Computed values

| Crystal | Space group | Case | Theory | Remark | μ_n in the cell [cm²/(V s)] | Hole mobility in the cell [cm²/(V s)] |
|---|---|---|---|---|---|---|
| BaCu2S2 | Pnma | - | AMSET (on r2SCAN's bands) | - | 19.7 | 21.8 |
| ZnBe₂Te₃ | Cc, no. 9 | light: lamp, lifetime: 1, gap: HSE06, bands: semilocal, shift: -0.24 | AMSET (on r2SCAN's bands) | with an input set by hand | 168.0 | 145.9 |
| YAlTe₃ | Cmc2₁, no. 36 | - | AMSET (on r2SCAN's bands) | - | 46.9 | 60.0 |
| orthorhombic LiInSe₂ | - | light: 450, lifetime: 1, gap: HSE06, bands: semilocal | AMSET (on r2SCAN's bands) | - | 110.0 | 12.8 |